r²SCAN predicts that Hg2ZnSSe2 in Cm has a cell volume (12 atoms) of 309.6 Å³ and a volume per atom of 25.80 Å³. vdW-DF2 predicts that vanadyl molybdate (VMoO5) in No. 85 has a cell volume (14 atoms) of 206.5 Å³. GGA-PBE gives Al2AsSb in No. 115 a cell volume of 106.8 Å³ and a number of formula units Z of 1. GGA-PBEsol predicts that NiPtSi2 in No. 6 has a cell volume (Z = 4) of 214.0 Å³.